DFT results

| Crystal | Symmetry | Case | Method | Remark | Result |
|---|---|---|---|---|---|
| SrCuSn3 | Cmcm | - | r2SCAN | - | Sr-4d N(E<sub>F</sub>) per eV per Sr atom 0.38; Cu-3d N(E<sub>F</sub>) per eV per Cu atom 0.10; Sn-5s N(E<sub>F</sub>) per eV per Sn atom 0.049; Sn-5p N(E<sub>F</sub>) per eV per Sn atom 0.31 |
| tetragonal ordered In<sub>0.5</sub>Al<sub>0.5</sub>Sb | I-42d, No. 122 | (110) surface, top layer Sb, then InAl | r2SCAN+rVV10 | - | E<sub>surf</sub> 0.65 J m-2 |
| tetragonal Ba<sub>2</sub>CoPdN (barium cobalt palladium nitride) | P4/mmm, No. 123 | - | r2SCAN | - | absolute value of the nuclear quadrupole coupling constant of cobalt 18.2 MHz; highest zero-field quadrupole resonance frequency of the Co nuclei 3.90 MHz; principal component of the electric field gradient at the nitrogen site -2.44 ×10²¹ V/m²; N-site field-gradient asymmetry parameter 0.02; absolute value of the nuclear quadrupole coupling constant of nitrogen 1.21 MHz; highest zero-field quadrupole resonance frequency of the N nuclei 0.911 MHz |
| triclinic MgV<sub>2</sub>O<sub>4</sub> (magnesium vanadium oxide) | P1, No. 1 | - | r2SCAN+U | - | electron density-of-states effective mass 16 m0; effective density of states for electrons at T = 300 K 1.6e+21 cm⁻³; gap to the next-higher conduction band in the same spin channel 0.01 eV; m<sub>h</sub> 7.2 m0; m<sub>dh</sub>* 5.4 m0; 300 K effective density of valence-band states N<sub>V</sub> 3.1e+20 cm⁻³ |
| rhombohedral Co<sub>3</sub>AsO<sub>8</sub> | R-3m, No. 166 | - | PBEsol | - | near-Fermi-level density of states (DOS, window half-width ≈ 0.4 eV) 0.694 states/eV per atom; spin polarisation near the Fermi level -60.89 %; maximum spin magnetic moment on a single atom 0.497 μB |
| orthorhombic Ba<sub>2</sub>Sc<sub>2</sub>O<sub>5</sub> (barium scandium oxide) | Pbam, No. 55 | negative charge carriers (e⁻) | r2SCAN+SOC | - | maximum S²σ/τ at 300 K 5.4 ×10¹⁰ W/(m K² s); maximum S²σ/τ at 600 K 15 ×10¹⁰ W/(m K² s); maximum S²σ/τ at 900 K 24 ×10¹⁰ W/(m K² s) |
| monoclinic TeSe<sub>2</sub> | C2, No. 5 | -0.8% [010] uniaxial strain | rVV10 | doubtful: it relaxed to a cell whose proportions differ from the given one's by over 8%; without LO-TO splitting | highest phonon wavenumber at q = 0 (without LO–TO splitting) 166 1/cm |
| monoclinic ZnMn<sub>2</sub>(PO<sub>4</sub>)<sub>2</sub>·H<sub>2</sub>O | P2<sub>1</sub>/c, No. 14 | - | r2SCAN+U | - | T<sub>N</sub> 16 K; mean-field ordering temperature 32 K; Weiss constant θ -36 K; spin wave (SW) bandwidth W<sub>SW</sub> 3.3 meV; highest magnon speed 1.2 km s⁻¹; magnon velocity (minimum) 0.66 km s⁻¹ |
| CaVTeO6 | P-31c | - | r2SCAN | - | absolute value of the nuclear quadrupole coupling constant of oxygen 6.16 MHz; highest zero-field quadrupole resonance frequency of the O nuclei 1.75 MHz |
| cubic ordered Ga<sub>0.25</sub>Al<sub>0.75</sub>N | P-43m, No. 215 | substitutional carbon impurity at the nitrogen site | HSE06 | - | charge-state transition level (+/0) referenced to the VBM 0.74 eV; charge-state transition level (+/0) under the CBM 3.89 eV; charge-state transition level (0/-) referenced to the VBM 1.64 eV; charge-state transition level (0/-) under the CBM 2.99 eV |
| monoclinic Ag<sub>2</sub>SiTe<sub>3</sub> | Cc, No. 9 | p-type transport | r2SCAN+SOC | The undoped crystal's own electrons and holes change the coefficient by 10 μV/K or more up to 10¹⁸ per cm³ at 600 K and up to 10¹⁹ at 900 K, and the second set's often at heavier doping and lower temperature too. Those values hang on the gap, and on giving electrons and holes the same relaxation time. r2SCAN usually makes a gap too narrow. HSE06 gives these bands a gap of 0.94 eV | maximum S²σ/τ at 300 K 8.4 ×10¹⁰ W/(m K² s); maximum S²σ/τ at 600 K 21 ×10¹⁰ W/(m K² s); maximum S²σ/τ at 900 K 30 ×10¹⁰ W/(m K² s) |
| NiCrTeO6 | P-31c | - | r2SCAN+U | - | density of states at the Fermi level 0.040 per eV per atom |
| cubic MnRh<sub>2</sub>O<sub>4</sub> (manganese rhodium oxide) | Fd-3m, No. 227 | temperature: 300 | Boltzmann equation in the hybrid HSE06 | - | HSE06 mean relative line width of the phonon modes at 300 K from the Peierls-Boltzmann equation 0.30 %; HSE06 BTE fraction of phonon thermal conductivity arising from intermode tunneling at 300 K 0.74 % |
| rhombohedral MgZnSeS | R3m, No. 160 | substitutional fluorine impurity at the selenium site, defect formation energy minimized over growth conditions | r2SCAN with HSE06 band edges | - | defect formation energy of the +1 charge state for E<sub>F</sub> at the valence band edge 0.28 eV; defect formation energy of the -1 charge state for E<sub>F</sub> at the valence band edge 4.92 eV |
| InAsS3 | Pnma | In vacancy, in the growth that favours it most | r2SCAN+rVV10 with HSE06 band edges | further charges may be stable | defect formation energy of the +3 charge state for E<sub>F</sub> at the valence band edge -1.26 eV; defect formation energy of the +2 charge state for E<sub>F</sub> at the valence band edge -0.04 eV; defect formation energy of the +1 charge state for E<sub>F</sub> at the valence band edge 0.38 eV; defect formation energy of the -1 charge state for E<sub>F</sub> at the valence band edge 2.10 eV; defect formation energy of the -2 charge state for E<sub>F</sub> at the valence band edge 4.03 eV; defect formation energy of the -3 charge state for E<sub>F</sub> at the valence band edge 6.29 eV |
| rhombohedral RaFeO<sub>3</sub> (radium iron oxide) | R3m, No. 160 | - | r2SCAN+U shifted to the HSE06 gap | - | refractive index in the long-wavelength limit 2.48; high-frequency dielectric constant ε<sub>∞</sub> 6.16; index of refraction n for 589 nm light 2.99; double refraction at long wavelengths 0.107; birefringence (λ = 589 nm) 0.022; optical absorption edge at 1 μm⁻¹ (direct transitions only) 2.05 eV |
| rhombohedral GeWF<sub>6</sub> | R-3, No. 148 | - | PBEsol | without LO-TO splitting | highest phonon wavenumber at q = 0 (without LO–TO splitting) 558 1/cm |
| tetragonal Ni<sub>2</sub>Ge (nickel germanide) | P4/nmm, No. 129 | under biaxial strain of +2% in the (001) plane, other dimensions fixed | PBEsol | - | near-Fermi-level density of states (DOS, window half-width ≈ 0.2 eV) 0.288 states/eV per atom; E<sub>strained</sub> − E<sub>unstrained</sub> 11.06 meV atom⁻¹; mean in-plane stress (negative in compression) 7.107 GPa |
| monoclinic Ge<sub>2</sub>Sn<sub>3</sub>C<sub>3</sub> | Pm, No. 6 | -0.75% [100] uniaxial strain | r2SCAN | - | near-Fermi-level density of states (DOS, window half-width ≈ 0.2 eV) 0.042 states/eV per atom; E<sub>strained</sub> − E<sub>unstrained</sub> 0.439 meV atom⁻¹; tension-positive uniaxial stress -0.973 GPa |
| B-Ta2O5 | C2/c | - | r2SCAN | - | rms vibrational amplitude of tantalum along a single axis at T = 298 K 0.059 Å; rms vibrational amplitude of oxygen along a single axis at T = 298 K 0.077 Å |
| tetragonal ordered Cd<sub>0.5</sub>Zn<sub>0.5</sub>S | P-4m2, No. 115 | - | HSE06 | - | theoretical E<sub>gap</sub> 2.37 eV |
| orthorhombic Sr<sub>3</sub>In<sub>2</sub>N<sub>4</sub> (strontium indium nitride) | Pnna, No. 52 | - | HSE06 | - | ΔH<sub>f</sub> -0.29 eV/atom |
| tetragonal Ti-Mn-Pt compound Ti<sub>2</sub>MnPt | P4/mmm, No. 123 | - | r2SCAN | - | modulus of rigidity (G) 75.5 GPa; E 202 GPa; Poisson's ratio 0.34; crystal density 10.1 g/cm³; bulk modulus under hydrostatic loading 204 GPa; universal anisotropy index A^U 0.03 |
| cubic BAs | F-43m | Be on B's site next to Si on B's site | HSE06 | shallow levels aren't counted | only stable defect charge 0 e |
| CsMnPaSe3 | Cmcm | - | HSE06 | - | theoretical single-spin-channel band gap 2.89 eV |
| tetragonal V-Fe compound V<sub>3</sub>Fe<sub>2</sub> | P4/mmm, No. 123 | - | r2SCAN | - | unscreened intraband plasma energy 4.34 eV; lowest of the three principal unscreened plasma energies 3.33 eV; lowest bulk plasmon energy 15.97 eV; opaque-surface solar absorptance α<sub>sol</sub> 40 %; daylight transmittance of a 10 nm film 22 %; bandwidth of hyperbolic dispersion 0.00 eV |
| YCuAl | C2/m | - | r2SCAN+rVV10 | - | V/N 19.1 Å^3/atom |
| orthorhombic Eu | Cmme, No. 67 | (010) surface | r2SCAN+rVV10 | - | E<sub>surf</sub> 0.67 J m-2 |
| Y2PtCuAl4 | Amm2 | - | r2SCAN | - | product of resistivity and electron mean free path along the least favourable axis 48.6 ×10⁻¹⁶ Ω m² |
| A15 Mo<sub>3</sub>Ga | - | - | r2SCAN | - | bulk modulus K 244 GPa |
| Pt2Si | P-62m | - | r2SCAN | without LO-TO splitting | highest phonon wavenumber at q = 0 (without LO–TO splitting) 390 1/cm |
| Sr2Sb2O2Te3 | C2/m | - | r2SCAN+rVV10 | - | elastic stiffness C11 49.1 GPa; elastic stiffness C12 27.4 GPa; elastic stiffness C13 24.8 GPa; elastic stiffness C22 86.2 GPa; elastic stiffness C23 17.9 GPa; elastic stiffness C33 78.4 GPa |